Calculated properties

When NaCl-type GaN is calculated with DFT-PBEsol, the ΔE relative to the WZ phase is 428.1 meV/atom.